Computed values

| Crystal | Symmetry | System | Method | Result |
|---|---|---|---|---|
| MnO6TeY | #15 | - | r2SCAN+U | elastic constant (C44) 82.0 GPa; elastic constant (C55) 81.6 GPa; elastic constant (C66) 62.6 GPa; elastic constant (C15) 17.5 GPa; elastic constant (C25) -25.5 GPa; elastic constant (C35) 0.3 GPa |
| KRaBiTeO6 | P4/nmm | - | r2SCAN with spin–orbit coupling | valence spin splitting 0.00 meV; valence spin splitting coefficient α 0.00 eV Å; conduction spin splitting 0.00 meV; conduction spin splitting coefficient α 0.00 eV Å |
| GeMnO12S3 | #161 | - | HSE06 | sizes of the largest moments within atomic spheres (Mn) 4.28 μB |
| Cu3MnSe4 | #121 | - | HSE06 | theoretical gap of one spin 3.25 eV |
| Si3Sn | #164 | +1.5% [0001] uniaxial strain | r2SCAN | energy relative to the unstrained cell 2.832 meV/atom; uniaxial stress, positive in tension 2.570 GPa |
| GdNbO4 (gadolinium orthoniobate) | #13 | - | r2SCAN and HSE06 | electronic permittivity 4.38; ionic permittivity 12.4; refractive index 2.09; birefringence 0.092; reflectance below the gap 0.125; electronic polarisability 9.55 Å³ per formula unit |
| hexagonal ZnS (0001)A [4H polytype]/trigonal La2O3 (0001) interface | - | - | r2SCAN+rVV10 | work of separation 1.03 J/m²; shortest distance across 1.99 Å; interface dipole 1.76 eV |
| Pd7Pt | #225 | - | r2SCAN | log moment slope with log volume 2.41; hydrostatic bulk modulus 190 GPa |